First-principles data

ordered Si₀.₅Sn₀.₅(001) surface (Pnnm, orthorhombic), 10.6 Å slab, dangling bonds saturated with H; DFT (r2SCAN); γ (relative to bulk and molecular H₂): 0.304 J m⁻²